Simulation summary

Nb4O9 in P4/m by r2SCAN meta-GGA -> unit-cell volume (Z = 4) 833.0 Å³